r2SCAN+rVV10 run on 3R-CuScO2 finished: formation energy = -2.62 eV per atom
r2SCAN+rVV10 run on GeF2 (space group Pnma) finished: formation energy = -2.17 eV per atom; vs experiment: GeF2 (P212121): formation enthalpy -157.35 kcal/mol (298 K)
PW91 run on PtCu2 (space group I4/mmm) (remark: doubtful: it includes the strain energy of another functional's geometry) finished: formation energy = -0.10 eV per atom
r2SCAN meta-GGA run on scheelite-type CsTcO4 finished: formation energy = -1.85 eV per atom
r2SCAN+rVV10 run on Cs3Tl2Cl9 (space group P-3m1) finished: formation energy = -1.63 eV per atom
r2SCAN+U run on AgNiF6 (space group P-1) finished: formation energy = -1.49 eV per atom
DFT (PBEsol) run on LiBF4 (space group Pmn21) finished: formation energy = -2.97 eV per atom; vs experiment: LiBF4 (P3121): formation enthalpy -1838.4 kJ/mol (298 K)
DFT (PBEsol) run on LiMg2Pt2Ge2 (space group P-4m2) finished: formation energy = -0.61 eV per atom